CrMgMn₃O₈ [Cm] was studied in r²SCAN+U and HSE06, where its largest shear thickness coupling k2 equals 0.5 %, its largest clamped film e31f equals 0.29 C/m² and its largest harvesting figure equals 1.0 GPa. Within r²SCAN and HSE06, La₄MnOSe₆ [P6₃mc] is found to have a largest shear thickness coupling k2 of 3.8 %, a largest clamped film e31f of 0.40 C/m² and a largest harvesting figure of 0.77 GPa. Al₂GeN₄Zn [I-42m] was studied in DFT-r2SCAN, where its largest shear thickness coupling k2 equals 1.3 %, its largest clamped film e31f equals 0.45 C/m² and its largest harvesting figure equals 2.5 GPa. Fe₃Mg₃O₁₆P₄ [P1] was studied in r²SCAN+U and HSE06, where its largest shear thickness coupling k2 equals 0.2 %, its largest clamped film e31f equals 0.08 C/m² and its largest harvesting figure equals 0.12 GPa. Within r²SCAN+U and HSE06, CaHMnO₅Si [P2₁2₁2₁] is found to have a largest shear thickness coupling k2 of 0.1 %, a largest clamped film e31f of 0.09 C/m² and a largest harvesting figure of 0.1 GPa. Within r²SCAN+U and HSE06, CeF₇Zr [P2₁] is found to have a largest shear thickness coupling k2 of 0.8 %, a largest clamped film e31f of 0.13 C/m² and a largest harvesting figure of 0.2 GPa. Within DFT-r2SCAN, Cd₂MgO₃ [Cc] is found to have a largest shear thickness coupling k2 of 18.6 %, a largest clamped film e31f of 1.02 C/m² and a largest harvesting figure of 12.9 GPa. Within r²SCAN+rVV10 and r²SCAN, KZnSb [P-6m2] is found to have a largest shear thickness coupling k2 of 0.7 %, a largest clamped film e31f of 0.23 C/m² and a largest harvesting figure of 0.39 GPa. Bi₁₂MnO₂₀ [C2] was studied in r²SCAN+U and PBEsol+U, where its largest shear thickness coupling k2 equals 12.3 %, its largest clamped film e31f equals 1.58 C/m² and its largest harvesting figure equals 6.1 GPa. Ba₂SSe₃ [P1] was studied in r²SCAN+rVV10 and r²SCAN, where its largest shear thickness coupling k2 equals 0.7 %, its largest clamped film e31f equals 0.12 C/m² and its largest harvesting figure equals 0.17 GPa. SSe₃Zr₂ [Pmn2₁] was studied in r²SCAN+rVV10 and r²SCAN, where its largest shear thickness coupling k2 equals 0.2 %, its largest clamped film e31f equals 0.11 C/m² and its largest harvesting figure equals 0.05 GPa. FeGaRuTa [F-43m] was studied in DFT-r2SCAN, where its largest shear thickness coupling k2 equals 0.1 %, its largest clamped film e31f equals 0.33 C/m² and its largest harvesting figure equals 0.23 GPa. Within DFT-r2SCAN, Ga₂O₄Pb [Ama2] is found to have a largest shear thickness coupling k2 of 5.3 %, a largest clamped film e31f of 0.56 C/m² and a largest harvesting figure of 2.9 GPa. Li₂O₂ (dilithium peroxide) [P-6m2] was studied in DFT-r2SCAN, where its largest shear thickness coupling k2 equals 13.0 %, its largest clamped film e31f equals 1.02 C/m² and its largest harvesting figure equals 15.0 GPa. Within r²SCAN+rVV10 and r²SCAN, BaAg2GeTeS3 [P1] is found to have a largest shear thickness coupling k2 of 8.5 %, a largest clamped film e31f of 0.80 C/m² and a largest harvesting figure of 4.5 GPa. Within DFT-r2SCAN, CuInS₅Zn₃ [P1] is found to have a largest shear thickness coupling k2 of 1.0 %, a largest clamped film e31f of 0.25 C/m² and a largest harvesting figure of 0.8 GPa. O₅Sc₂Zn₂ [R3m] was studied in DFT-r2SCAN, where its largest shear thickness coupling k2 equals 0.1 %, its largest clamped film e31f equals 0.15 C/m² and its largest harvesting figure equals 0.16 GPa. Within DFT-r2SCAN, chalcopyrite GaInP₂ is found to have a largest shear thickness coupling k2 of 0.0 %, a largest clamped film e31f of 0.05 C/m² and a largest harvesting figure of 0 GPa. GaO₂₄P₆Sb₃ [R3] was studied in DFT-r2SCAN, where its largest shear thickness coupling k2 equals 0.0 %, its largest clamped film e31f equals 0.03 C/m² and its largest harvesting figure equals 0.02 GPa. Within DFT-r2SCAN, Al7BN8 [Cm] is found to have a largest shear thickness coupling k2 of 5.2 %, a largest clamped film e31f of 0.89 C/m² and a largest harvesting figure of 8.8 GPa. Li2MnSiO4 [Pmn21] was studied in r²SCAN+U and HSE06, where its largest shear thickness coupling k2 equals 11.7 %, its largest clamped film e31f equals 0.98 C/m² and its largest harvesting figure equals 14.0 GPa. Within DFT-r2SCAN, Zr3WN6 [Cmc21] is found to have a largest shear thickness coupling k2 of 0.6 %, a largest clamped film e31f of 0.61 C/m² and a largest harvesting figure of 1.5 GPa.